DFT results

Ga4Y2Sr6O15 (No. 5) | DFT-r2SCAN | electron effective mass m*: 0.43 m0
Cu2HgSnTe3Se (Cm) | r2SCAN+rVV10 | total DOS at the Fermi energy calculated with SOC: 0.02 per eV per atom
CoFe2B2 (No. 127) | DFT-r2SCAN | 3d orbital population per Fe atom (occupied states): 6.7 | DOS-weighted average of E − EF over occupied Fe 3d states: -3.31 eV | 3d orbital population per Co atom (occupied states): 7.7 | DOS-weighted average of E − EF over occupied Co 3d states: -3.04 eV | 2p orbital population per B atom (occupied states): 2.8 | DOS-weighted average of E − EF over occupied B 2p states: -5.14 eV
PtNiCo (No. 44) | r2SCAN+SOC | magnetization due to electron spin: 0.96 T